DFT results

Cs3Cr2O8H (C2/c) by r²SCAN -> splitting of the top two valence bands 0.00 eV
BiMoNaO8Re (I-4, #82) by r²SCAN+U -> ΔE to next VB (same spin) 2.62 eV
PbGeClF3 (P213) by r²SCAN+rVV10 -> volume per atom 19 A^3/atom
RbSTl (Pnma, #62) by r²SCAN+rVV10 -> electron effective mass m_n* (density of states) 1.6 m_e, effective conduction band density of states (300 K) 5e+19 per cm³, gap to the next-higher conduction band 0.00 eV, m_h* 2.0 m_e, density-of-states mass m_d* for holes 4.3 m_e, valence-band effective DOS at 300 K 2.2e+20 per cm³
Sr3CaNi2W2O12 (P1) by r²SCAN+U -> shear modulus 73.6 GPa, Young's modulus (Y) 191 GPa, Poisson's ratio σ 0.29, crystallographic density D_x 6.71 g/cm3, bulk modulus of elasticity 154 GPa, Ranganathan–Ostoja-Starzewski anisotropy index 0.08
AlCu5Pd4 (P-1, #2) by r²SCAN -> ΔE_f -0.3 eV/atom
Ag5In3 (Amm2, #38) by PET-OMat-S (machine-learned potential) -> polycrystalline transverse sound velocity 1.421 km s⁻¹, Debye temperature (elastic) 176.0 K
melilite-type Be2F7LiNa2 by r²SCAN -> frequency of the strongest IR mode 929 cm-1, intensity of the strongest IR band 821 km/mol, total intensity of the IR-active modes 3601 km/mol, highest polar longitudinal optical phonon frequency 1026 cm-1